Computed values

| compound | theory | remark | static dielectric constant |
|---|---|---|---|
| a-As24S76 | r2SCAN meta-GGA | a learned potential made the glass | 6.672 |
| amorphous 77.3SiO2–18.4B2O3–4.3P2O5 (mol%) | r2SCAN meta-GGA | a learned potential made the glass | 3.811 |
| amorphous 72.4Al2O3–27.6HfO2 (mol%) | r2SCAN meta-GGA | a learned potential made the glass | 9.72 |
| amorphous 67.7SiO2–26.5TiO2–5.8Al2O3 (mol%) | r2SCAN meta-GGA | a learned potential made the glass | 5.593 |